Simulation summary

At the r²SCAN+rVV10 level, KScSeTe (space group R3m) (evaluated at temperature T = 300 K) shows a phonon thermal conductivity of 3.7 W/mK, a lattice thermal conductivity κ_pure of isotopically pure material of 3.7 W/mK, a κph with boundary scattering for 100 nm grains of 3.0 W/mK, a thermal diffusivity of the lattice of 2.6 mm²/s, a heat capacity at constant volume (Cv) of 1.39 MJ/(m³ K) and an anharmonic phonon line width in % of frequency (heat-capacity-weighted average) of 1.8. According to r²SCAN+rVV10, Ba₃GeS₅ (space group Pnma) (evaluated at temperature T = 300 K) has a phonon thermal conductivity of 0.89 W/mK, a lattice thermal conductivity κ_pure of isotopically pure material of 0.91 W/mK, a κph with boundary scattering for 100 nm grains of 0.71 W/mK, a thermal diffusivity of the lattice of 0.64 mm²/s, a heat capacity at constant volume (Cv) of 1.40 MJ/(m³ K) and an anharmonic phonon line width in % of frequency (heat-capacity-weighted average) of 3.8. According to DFT-r2SCAN, Ca₂NPZn (space group P2₁/m) (evaluated at temperature T = 600 K) has a phonon thermal conductivity of 2.6 W/mK, a lattice thermal conductivity κ_pure of isotopically pure material of 2.7 W/mK, a κph with boundary scattering for 100 nm grains of 2.1 W/mK, a thermal diffusivity of the lattice of 1.2 mm²/s, a heat capacity at constant volume (Cv) of 2.14 MJ/(m³ K) and an anharmonic phonon line width in % of frequency (heat-capacity-weighted average) of 3.8. According to DFT-r2SCAN, BiGaO3 (space group Pmc21) (at 300 K) has a κ_lat (a axis) of 4.9 W/mK, a lattice thermal conductivity κl in the b direction of 2.2 W/mK and a lattice thermal conductivity along [001] of 1.7 W/mK. At the r²SCAN+U level, Cr₃CuO₈ (space group C2/m) (evaluated at temperature T = 300 K) shows a phonon thermal conductivity of 3.7 W/mK, a lattice thermal conductivity κ_pure of isotopically pure material of 3.7 W/mK, a κph with boundary scattering for 100 nm grains of 3.0 W/mK, a thermal diffusivity of the lattice of 1.4 mm²/s, a heat capacity at constant volume (Cv) of 2.58 MJ/(m³ K) and an anharmonic phonon line width in % of frequency (heat-capacity-weighted average) of 2.7. According to DFT-r2SCAN, H₄Mg₂Ru (space group Cmcm) (evaluated at temperature T = 300 K) has a κ_lat (a axis) of 5.7 W/mK, a lattice thermal conductivity κl in the b direction of 7.1 W/mK and a lattice thermal conductivity along [001] of 8.7 W/mK. According to r²SCAN+rVV10, HfS₄Sn (space group P2/m) (evaluated at temperature T = 600 K) has a phonon thermal conductivity of 2.4 W/mK, a lattice thermal conductivity κ_pure of isotopically pure material of 2.4 W/mK, a κph with boundary scattering for 100 nm grains of 1.7 W/mK, a thermal diffusivity of the lattice of 1.3 mm²/s, a heat capacity at constant volume (Cv) of 1.76 MJ/(m³ K) and an anharmonic phonon line width in % of frequency (heat-capacity-weighted average) of 7.5. According to r²SCAN+rVV10, Cl₉Nb₃Rb₂ (space group C2/m) (evaluated at temperature T = 300 K) has a κ_lat (a axis) of 0.54 W/mK, a lattice thermal conductivity κl in the b direction of 0.30 W/mK and a lattice thermal conductivity along [001] of 0.46 W/mK.